| crystal | symmetry | system | method | result |
|---|---|---|---|---|
| Zn2Si2SbAs3 | C2 | 121Sb Mössbauer spectrum | DFT (r2SCAN) | δIS (Sb, rel. to InSb) 0.81 mm/s; quadrupole coupling eQV_zz at the Sb site 10.79 mm/s; zz component of the Sb electric-field-gradient tensor in its principal axis system -24.6 ×10²¹ V/m²; Sb quadrupolar asymmetry parameter ηQ 0.76 |
| ScCo2Sb | No. 225 | Mössbauer hyperfine parameters of 121Sb | DFT (r2SCAN) | δIS (Sb, rel. to InSb) 3.86 mm/s; quadrupole coupling eQV_zz at the Sb site 0.00 mm/s |
| MnSbSe3 | No. 62 | Mössbauer hyperfine parameters of 121Sb | r2SCAN+rVV10 | δIS (Sb, rel. to InSb) -5.57 mm/s; quadrupole coupling eQV_zz at the Sb site 6.48 mm/s; zz component of the Sb electric-field-gradient tensor in its principal axis system -14.8 ×10²¹ V/m²; Sb quadrupolar asymmetry parameter ηQ 0.20 |
| SrZnSbF | No. 129 | Mössbauer hyperfine parameters of 121Sb | DFT (r2SCAN) | δIS (Sb, rel. to InSb) 1.01 mm/s; quadrupole coupling eQV_zz at the Sb site -0.30 mm/s; zz component of the Sb electric-field-gradient tensor in its principal axis system 0.68 ×10²¹ V/m²; Sb quadrupolar asymmetry parameter ηQ 0.00 |
| ordered RbYbSb0.5P0.5 | No. 99 | Mössbauer hyperfine parameters of 121Sb | r2SCAN+rVV10 | δIS (Sb, rel. to InSb) 1.42 mm/s; quadrupole coupling eQV_zz at the Sb site -3.43 mm/s; zz component of the Sb electric-field-gradient tensor in its principal axis system 7.81 ×10²¹ V/m²; Sb quadrupolar asymmetry parameter ηQ 0.00 |
| Yb4Rh7Sb6 | No. 229 | Mössbauer hyperfine parameters of 121Sb | DFT (r2SCAN) | δIS (Sb, rel. to InSb) 1.64 mm/s; quadrupole coupling eQV_zz at the Sb site -3.44 mm/s; zz component of the Sb electric-field-gradient tensor in its principal axis system 7.84 ×10²¹ V/m²; Sb quadrupolar asymmetry parameter ηQ 0.00 |
| Sn2Sb2Te5 | No. 164 | Mössbauer hyperfine parameters of 121Sb | r2SCAN+rVV10 | δIS (Sb, rel. to InSb) -6.14 mm/s; quadrupole coupling eQV_zz at the Sb site 0.49 mm/s; zz component of the Sb electric-field-gradient tensor in its principal axis system -1.11 ×10²¹ V/m²; Sb quadrupolar asymmetry parameter ηQ 0.00 |
| Bi5Sb2O12 | No. 12 | Mössbauer hyperfine parameters of 121Sb | DFT (r2SCAN) | δIS (Sb, rel. to InSb) 4.39 mm/s; quadrupole coupling eQV_zz at the Sb site -4.00 mm/s; zz component of the Sb electric-field-gradient tensor in its principal axis system 9.13 ×10²¹ V/m²; Sb quadrupolar asymmetry parameter ηQ 0.76 |
| Ba6Bi2SbI3 | No. 12 | Mössbauer hyperfine parameters of 121Sb | r2SCAN+rVV10 | δIS (Sb, rel. to InSb) 1.16 mm/s; quadrupole coupling eQV_zz at the Sb site -2.14 mm/s; zz component of the Sb electric-field-gradient tensor in its principal axis system 4.87 ×10²¹ V/m²; Sb quadrupolar asymmetry parameter ηQ 0.00 |
| Pd9SnSb2 | No. 123 | Mössbauer hyperfine parameters of 121Sb | DFT (r2SCAN) | δIS (Sb, rel. to InSb) 0.53 mm/s; quadrupole coupling eQV_zz at the Sb site -0.67 mm/s; zz component of the Sb electric-field-gradient tensor in its principal axis system 1.52 ×10²¹ V/m²; Sb quadrupolar asymmetry parameter ηQ 0.00 |
| AlSbI6 | No. 12 | Mössbauer hyperfine parameters of 121Sb | r2SCAN+rVV10 | δIS (Sb, rel. to InSb) -6.76 mm/s; quadrupole coupling eQV_zz at the Sb site -9.19 mm/s; zz component of the Sb electric-field-gradient tensor in its principal axis system 21.0 ×10²¹ V/m²; Sb quadrupolar asymmetry parameter ηQ 0.68 |
| HfZrSb | I4/mmm | 121Sb Mössbauer spectrum | DFT (r2SCAN) | δIS (Sb, rel. to InSb) 2.64 mm/s; quadrupole coupling eQV_zz at the Sb site 1.30 mm/s; zz component of the Sb electric-field-gradient tensor in its principal axis system -2.97 ×10²¹ V/m²; Sb quadrupolar asymmetry parameter ηQ 0.00 |
| SrZn3Sb3 | R-3 | 121Sb Mössbauer spectrum | r2SCAN+rVV10 | δIS (Sb, rel. to InSb) 0.36 mm/s; quadrupole coupling eQV_zz at the Sb site 4.73 mm/s; zz component of the Sb electric-field-gradient tensor in its principal axis system -10.8 ×10²¹ V/m²; Sb quadrupolar asymmetry parameter ηQ 0.86 |
| Ba6BiSb2At3 | No. 12 | Mössbauer hyperfine parameters of 121Sb | r2SCAN+rVV10 | δIS (Sb, rel. to InSb) 1.15 mm/s; quadrupole coupling eQV_zz at the Sb site -1.97 mm/s; zz component of the Sb electric-field-gradient tensor in its principal axis system 4.49 ×10²¹ V/m²; Sb quadrupolar asymmetry parameter ηQ 0.06 |
| SbI5Cl6 | No. 2 | Mössbauer hyperfine parameters of 121Sb | r2SCAN+rVV10 | δIS (Sb, rel. to InSb) 4.18 mm/s; quadrupole coupling eQV_zz at the Sb site -4.13 mm/s; zz component of the Sb electric-field-gradient tensor in its principal axis system 9.43 ×10²¹ V/m²; Sb quadrupolar asymmetry parameter ηQ 0.53 |
| Sr2InSbSe5 | No. 36 | Mössbauer hyperfine parameters of 121Sb | r2SCAN+rVV10 | δIS (Sb, rel. to InSb) -7.50 mm/s; quadrupole coupling eQV_zz at the Sb site 4.99 mm/s; zz component of the Sb electric-field-gradient tensor in its principal axis system -11.4 ×10²¹ V/m²; Sb quadrupolar asymmetry parameter ηQ 0.02 |
| CaEu2SbO6 | No. 14 | Mössbauer hyperfine parameters of 121Sb | DFT (r2SCAN) | δIS (Sb, rel. to InSb) 8.17 mm/s; quadrupole coupling eQV_zz at the Sb site 0.93 mm/s; zz component of the Sb electric-field-gradient tensor in its principal axis system -2.12 ×10²¹ V/m²; Sb quadrupolar asymmetry parameter ηQ 0.69 |
| GdSbI6 | No. 5 | Mössbauer hyperfine parameters of 121Sb | r2SCAN+rVV10 | δIS (Sb, rel. to InSb) -8.44 mm/s; quadrupole coupling eQV_zz at the Sb site 0.56 mm/s; zz component of the Sb electric-field-gradient tensor in its principal axis system -1.27 ×10²¹ V/m²; Sb quadrupolar asymmetry parameter ηQ 0.36 |
| Hf6InSb2 | P-62m | 121Sb Mössbauer spectrum | DFT (r2SCAN) | δIS (Sb, rel. to InSb) 2.51 mm/s; quadrupole coupling eQV_zz at the Sb site -1.74 mm/s; zz component of the Sb electric-field-gradient tensor in its principal axis system 3.97 ×10²¹ V/m²; Sb quadrupolar asymmetry parameter ηQ 0.00 |
| YScCmSbO7 | No. 74 | Mössbauer hyperfine parameters of 121Sb | DFT (r2SCAN) | δIS (Sb, rel. to InSb) 8.14 mm/s; quadrupole coupling eQV_zz at the Sb site -4.96 mm/s; zz component of the Sb electric-field-gradient tensor in its principal axis system 11.3 ×10²¹ V/m²; Sb quadrupolar asymmetry parameter ηQ 0.31 |
| SbAs2 | C2/m | 121Sb Mössbauer spectrum | r2SCAN+rVV10 | δIS (Sb, rel. to InSb) -2.71 mm/s; quadrupole coupling eQV_zz at the Sb site -3.48 mm/s; zz component of the Sb electric-field-gradient tensor in its principal axis system 7.95 ×10²¹ V/m²; Sb quadrupolar asymmetry parameter ηQ 0.30 |
| Zr4GaSb | No. 124 | Mössbauer hyperfine parameters of 121Sb | DFT (r2SCAN) | δIS (Sb, rel. to InSb) 1.48 mm/s; quadrupole coupling eQV_zz at the Sb site -11.66 mm/s; zz component of the Sb electric-field-gradient tensor in its principal axis system 26.6 ×10²¹ V/m²; Sb quadrupolar asymmetry parameter ηQ 0.00 |
| Zr4CSb2P | P-3m1 | 121Sb Mössbauer spectrum | DFT (r2SCAN) | δIS (Sb, rel. to InSb) 1.06 mm/s; quadrupole coupling eQV_zz at the Sb site 4.30 mm/s; zz component of the Sb electric-field-gradient tensor in its principal axis system -9.82 ×10²¹ V/m²; Sb quadrupolar asymmetry parameter ηQ 0.00 |
| Hf2BiSb | P4mm | 121Sb Mössbauer spectrum | DFT (r2SCAN) | δIS (Sb, rel. to InSb) 0.27 mm/s; quadrupole coupling eQV_zz at the Sb site -2.64 mm/s; zz component of the Sb electric-field-gradient tensor in its principal axis system 6.01 ×10²¹ V/m²; Sb quadrupolar asymmetry parameter ηQ 0.00 |